DFT results

[LDA] L10 FePt in P4/mmm: volume of the conventional unit cell (2 atoms) = 26.15 Å³
[r2SCAN] In6MgZr5 in C2/m: cell volume V (24 atoms) = 524.2 Å³